r2SCAN+rVV10 with HSE06 band edges predicts that an orthorhombic MoO3(100)/orthorhombic SrNb6O16(010) stack has a valence offset (film less substrate) of -1.83 eV and a conduction offset (film less substrate) of -1.77 eV.

r2SCAN+rVV10 with HSE06 band edges gives a trigonal Te(10-10)/orthorhombic perovskite NaMgF3(001) stack a valence offset (film less substrate) of 5.55 eV and a conduction offset (film less substrate) of -3.64 eV.

r2SCAN+rVV10 with HSE06 band edges gives a tetragonal Ba2OTe(001)/post-perovskite CaPtO3(110) stack a valence offset (film less substrate) of 0.97 eV and a conduction offset (film less substrate) of 0.27 eV.

r2SCAN+rVV10 with HSE06 band edges gives an orthorhombic Te2SO7(010)/tetragonal SnO2(101) stack, coincidence cell 2 a valence offset (film less substrate) of -1.54 eV and a conduction offset (film less substrate) of 0.435 eV.

r2SCAN+rVV10 with HSE06 band edges gives a fluorite ThO2(111)/cubic CaS(100) stack a valence offset (film less substrate) of -1.72 eV and a conduction offset (film less substrate) of 0.914 eV.

r2SCAN+rVV10 with HSE06 band edges predicts that a cubic ZnS(110)/Ruddlesden-Popper Ba2ZrS4(001) stack has a valence offset (film less substrate) of -0.318 eV and a conduction offset (film less substrate) of 1.72 eV.

r2SCAN+rVV10 with HSE06 band edges gives Cmce Ba5Sb4(100) on P42/mnm SnO2(110) a valence offset (film less substrate) of 2.89 eV and a conduction offset (film less substrate) of 0.75 eV.

r2SCAN+rVV10 with HSE06 band edges predicts that an orthorhombic MoO3(100)/hexagonal CaP(10-10) stack has a valence offset (film less substrate) of -2.69 eV and a conduction offset (film less substrate) of -0.509 eV.

r2SCAN+rVV10 with HSE06 band edges gives an orthorhombic MgSiN2(010)/cubic GaP(110) stack a valence offset (film less substrate) of -1.69 eV and a conduction offset (film less substrate) of 1.68 eV.

r2SCAN+rVV10 with HSE06 band edges predicts that Pnnm InS(101) on P63mc GaN(10-10) has a valence offset (film less substrate) of 0.967 eV and a conduction offset (film less substrate) of -0.345 eV.

r2SCAN+rVV10 with HSE06 band edges gives Ia-3 Pr2O3(110) on P-4m2 AlInP2(112) [zincblende (110)] (remark: 4f levels left out) a valence offset (film less substrate) of -2.31 eV and a conduction offset (film less substrate) of 0.54 eV.

r2SCAN+rVV10 with HSE06 band edges predicts that a trigonal BaZnO2(10-12)/tetragonal AlInAs2(100) [zincblende (110)] stack, coincidence cell 2 has a valence offset (film less substrate) of -2.24 eV and a conduction offset (film less substrate) of 0.343 eV.

r2SCAN+rVV10 with HSE06 band edges predicts that a cubic ZnS(110)/trigonal Te(10-10) stack has a valence offset (film less substrate) of -1.62 eV and a conduction offset (film less substrate) of 1.37 eV.

r2SCAN+rVV10 predicts that a tetragonal ZnSnP2(110)/tetragonal AlInAs2(100) [zincblende (110)] stack (remark: not checked against measurements) has a valence offset (film less substrate) of -0.11 eV and a conduction offset (film less substrate) of 0.04 eV.

r2SCAN+rVV10 with HSE06 band edges predicts that an antifluorite Na2O(111)/cubic CaF2(111) stack has a valence offset (film less substrate) of 4.13 eV and a conduction offset (film less substrate) of -1.77 eV.

r2SCAN+rVV10 with HSE06 band edges gives an orthorhombic SrZnO2(001)/monoclinic Nb2O5(100) stack a valence offset (film less substrate) of 0.22 eV and a conduction offset (film less substrate) of -0.03 eV.

HSE predicts that a chalcopyrite MgGeAs2(001)/cubic InP(100) stack (remark: not checked against measurements) has a valence offset (film less substrate) of 0.24 eV and a conduction offset (film less substrate) of 0.38 eV.

r2SCAN+rVV10 with HSE06 band edges gives a tetragonal Th2N2Te(101)/tetragonal SnO2(110) stack a valence offset (film less substrate) of 3.35 eV and a conduction offset (film less substrate) of 2.54 eV.

r2SCAN+rVV10 with HSE06 band edges gives a cubic Ar(100)/tetragonal Cu2WS4(001) stack a valence offset (film less substrate) of -4.66 eV and a conduction offset (film less substrate) of 3.45 eV.

r2SCAN+rVV10 with HSE06 band edges predicts that a rhombohedral SmSI(0001)/rhombohedral Al2O3(0001) stack (remark: 4f levels left out) has a valence offset (film less substrate) of -0.365 eV and a conduction offset (film less substrate) of -5.38 eV.

r2SCAN+rVV10 with HSE06 band edges predicts that a monoclinic As2Te3(001)/orthorhombic CaH2(001) stack has a valence offset (film less substrate) of 1.13 eV and a conduction offset (film less substrate) of -2.33 eV.

r2SCAN+rVV10 with HSE06 band edges gives a zircon-type TaBO4(110)/orthorhombic LaAsTe(001) stack a valence offset (film less substrate) of -4.18 eV and a conduction offset (film less substrate) of 0.66 eV.

In the lab, the interface of HfO2 with MoS2 shows a conduction band offset of 1.52 eV (HfO2's edge is the higher, monolayer MoS2). r2SCAN+rVV10 with HSE06 band edges predicts that a hexagonal MoS2(0001)/tetragonal HfO2(101) stack has a valence offset (film less substrate) of 2.71 eV and a conduction offset (film less substrate) of -2.15 eV.

r2SCAN+rVV10 with HSE06 band edges predicts that a perovskite YCrO3(100)/cubic CdSe(110) stack has a valence offset (film less substrate) of -0.92 eV and a conduction offset (film less substrate) of 2.12 eV.